{"formula": "metastrengite (FePO4·2H2O)", "xc": "r2SCAN + spin-orbit coupling", "MAE per unit volume [MJ/m³]": 0.036, "anisotropy energy E_ani [meV per magnetic atom]": 0.025}
{"formula": "intermetallic Mg2CoSn", "sg": "P6_3/mmc, #194", "xc": "SevenNet-0 (machine-learned potential)", "ΔH_f [eV per atom]": -0.1}
{"formula": "Sc4PSb3", "sg": "Cmmm, #65", "xc": "DFT-HSE06", "density of electronic states g(E) within roughly 0.2 eV on either side of the Fermi level [states/eV per atom]": 0.114}
{"formula": "Hf2SSe3", "sg": "C2/m, #12", "xc": "r2SCAN+D3(BJ)", "lowest ω_opt(Γ) (< 0 if imaginary) [cm⁻¹]": 41.75}
{"formula": "Rb2Pu2O5", "sg": "P4/mmm", "xc": "r2SCAN+U", "ΔH_f [eV per atom]": -2.8}
{"formula": "K4Fe2O5 (potassium iron oxide)", "sg": "P2_1/c, #14", "case": "(001)-oriented surface", "xc": "DFT-r2SCAN", "remark": "may be polar", "surface energy [J m⁻²]": 0.8}
{"formula": "SrY2Se4 (strontium yttrium selenide)", "sg": "Pnma, #62", "xc": "r2SCAN+rVV10 and r2SCAN", "Frohlich constant for electrons": 1.72, "polaron binding energy E_pol (electron) [meV]": 45, "electron polaron effective mass [m₀]": 0.73, "Fröhlich polaron coupling constant for holes": 2.16, "polaron binding energy E_p (holes) [meV]": 59, "mean LO phonon frequency ω_LO [meV]": 26}
{"formula": "intermetallic Y2CuZn7", "sg": "P-4m2, #115", "xc": "DFT-r2SCAN", "average Bader volume of Y [Å³]": 16.5, "average Bader volume of Cu [Å³]": 17.0, "average Bader volume of Zn [Å³]": 17.8}
{"formula": "YZn3N3 (yttrium zinc nitride)", "sg": "P6_3/mmc, #194", "xc": "DFT-r2SCAN", "electronic dielectric constant": 7.42, "ionic dielectric constant ε_ion": 13.7, "refractive index n": 2.72, "double refraction": 0.044, "below-bandgap Fresnel reflectance": 0.214, "electronic contribution to the polarizability [Å³ per formula unit]": 14.0}
{"formula": "intermetallic NiPdAl2", "sg": "P4/mmm, #123", "xc": "DFT-r2SCAN", "interband imaginary permittivity ε″ at 3 eV": 16, "interband imaginary permittivity ε″ at 5 eV": 7.5}
{"formula": "Pb3SnS4 (lead tin sulfide)", "sg": "C2/m, #12", "case": "(001) biaxial strain, ε = +1.5%", "xc": "SevenNet-l3i5 (machine-learned potential)", "strain-induced change in total energy [meV atom⁻¹]": 3.247, "average in-plane stress (tensile positive) [GPa]": 1.296}
{"formula": "SrCaMgSbP(130) slab", "sg": "Cmc2_1, #36", "case": "Ca termination above Mg, from the bulk band edges", "xc": "DFT-HSE06", "surface EA [eV]": 2.0}
{"formula": "Ba2Mg3F10 (barium magnesium fluoride)", "sg": "C2/m, #12", "case": "sulfur dopant on a fluorine site, crystallographic site 4i, (x, y, z) = (0.37, 0, 0.26)", "xc": "r2SCAN with HSE06 band edges", "remark": "further charges may be stable", "luminescence band width at 300 K for capture of an electron by the defect with charge 0 [eV]": 0.69}
{"formula": "C12H18Au2CuN6", "sg": "P2_1, #4", "xc": "r2SCAN+rVV10", "ΔE_hull [meV atom⁻¹]": 219, "cohesive energy per atom [eV per atom]": 4.50, "crystal density [g/cc]": 2.88, "formation enthalpy with spin-orbit coupling [eV per atom]": -0.008}
{"formula": "Zn2TeS", "sg": "Cm, #8", "case": "fluorine dopant on a sulfur site, under growth conditions most conducive to the defect, on the 2a site at (0.92, 0, 0.28)", "xc": "r2SCAN with HSE06 band edges", "formation energy in the +1 charge state with the Fermi level at the valence band maximum [eV]": 0.16, "formation energy in the 0 charge state with the Fermi level at the valence band maximum [eV]": 1.83, "formation energy in the -1 charge state with the Fermi level at the valence band maximum [eV]": 2.77}
{"formula": "BaTi(AsO4)2", "sg": "P-3, #147", "xc": "DFT-r2SCAN", "shortest As–O bond length [angstrom]": 1.66, "shortest Ti–O bond length [angstrom]": 1.94, "shortest Ba–O bond length [angstrom]": 2.98}
{"formula": "V2I3Br", "sg": "C2/m, #12", "xc": "r2SCAN+U+rVV10 shifted to the HSE06 gap", "refractive index in the long-wavelength limit": 2.10, "electronic dielectric constant": 4.39, "n(589 nm)": 2.16, "long-wavelength refractive-index anisotropy": 0.072, "Δn at 589 nm": 0.085, "constringence": 22}
{"formula": "Ni5AuTe8", "sg": "F-43m", "xc": "DFT-r2SCAN", "remark": "metallic, and in good metals electrons carry most of the heat", "Pugh ratio (K/G)": 3.12, "longitudinal wave velocity [km s⁻¹]": 3.80, "v_t [km s⁻¹]": 1.80, "Debye velocity [km s⁻¹]": 2.03, "Debye temperature [K]": 213, "minimal lattice thermal conductivity (k_min) [W/mK]": 0.51}
{"formula": "C18H12AuS12", "sg": "P-1, #2", "xc": "r2SCAN+rVV10", "Re ε_r at 633 nm wavelength": 4.7, "imaginary part of the dielectric constant at a wavelength of 633 nm": 0.27}
{"formula": "CuZr2S4", "sg": "Fd-3m", "xc": "DFT-r2SCAN", "V_avg (vs. Li, lower cutoff 0.05 V) [V]": 0.96, "Li storage capacity down to 0.05 V [mAh/g]": 573, "volume expansion on discharge to 0.05 V vs. Li metal [%]": 72}
{"formula": "Sr3PbSe4 (strontium lead selenide)", "sg": "Pm-3m, #221", "xc": "r2SCAN+rVV10", "ΔH_f [eV per atom]": -2.0}
{"formula": "intermetallic Y12Co6Ga", "sg": "Im-3, #204", "xc": "DFT-r2SCAN", "ΔH_f [eV per atom]": -0.1}
{"formula": "Cd2MnO3", "sg": "P63mc", "xc": "HISS", "remark": "not the ground state", "maximum spin magnetic moment on a single atom [μ_B]": 4.318}
{"formula": "intermetallic Mg3Rh4Sn4", "sg": "Immm, #71", "xc": "DFT-r2SCAN", "Rh-4d N(E_F) per eV per Rh atom": 0.59, "Sn-5s N(E_F) per eV per Sn atom": 0.076, "Sn-5p N(E_F) per eV per Sn atom": 0.45}